{"compound": "Ba2Ca3Si7", "space_group": "P-62m", "method": "DFT-r2SCAN", "distance between nearest silicon atoms [angstrom]": 2.37, "shortest Ca–Si distance [angstrom]": 3.07, "shortest Ba–Si distance [angstrom]": 3.45}
{"compound": "HfBi", "space_group": "#63", "method": "DFT-r2SCAN", "shortest Hf–Bi distance [angstrom]": 2.89}
{"compound": "Ho2Cu(SO4)2(TeO3)2", "space_group": "P-1", "method": "DFT-r2SCAN", "shortest S–O distance [angstrom]": 1.46, "shortest Te–O distance [angstrom]": 1.88, "shortest Cu–O distance [angstrom]": 1.94, "shortest Ho–O distance [angstrom]": 2.25}
{"compound": "Ta4NbRu", "space_group": "#65", "method": "DFT-r2SCAN", "shortest Ta–Nb distance [angstrom]": 2.77, "shortest Ta–Ru distance [angstrom]": 2.77}